First-principles data

MACE-MPA-0 (machine-learned potential) gives RbLiZnTe2 [I-4m2] a volume of the conventional unit cell of 313.2 Å³ and a number of formula units Z of 2.